First-principles data

Tb₄Sc₃Se₇ (space group R-3m, no. 166) by DFT-r2SCAN -> r2SCAN logarithmically averaged phonon energy ħω_log 9.7 meV, λ_L (clean limit) 50 nm, intrinsic coherence length ξ_0 from r²SCAN 67 nm, r2SCAN superconducting gap anisotropy on the Fermi surface 63 %, r2SCAN-calculated λ × mean-squared phonon energy 153 meV²
DyAuIn₂ (space group Cmcm, no. 63) by DFT-r2SCAN -> r2SCAN logarithmically averaged phonon energy ħω_log 7.5 meV, clean-limit London penetration depth (r2SCAN) 61 nm, intrinsic coherence length ξ_0 from r²SCAN 1836 nm, r2SCAN-calculated λ × mean-squared phonon energy 44 meV², depairing critical current density in the clean limit 1.5 MA/cm²